* Cs3La3Te2S4 (P1): DFT (PBEsol) volume of the conventional unit cell 423.8 Å³, number of atoms in the cell 12
* rutile germania (P42/mnm): DFT (PBEsol) volume of the conventional unit cell 56.55 Å³, number of atoms in the cell 6
* AgCd2GaS4 (Pmn21): DFT (r2SCAN) volume of the conventional unit cell 375.8 Å³, number of formula units Z 2
* La4PdPt3 (Pmm2): DFT (r2SCAN) volume of the conventional unit cell 202.9 Å³, number of atoms in the cell 8